DFT results

r2SCAN gives Sr2MgZn6 (P-3m1) a reflectance (450 nm) of 68 %, a reflectance (550 nm) of 74 %, a reflectance (633 nm) of 78 % and a reflectance (650 nm) of 78 %.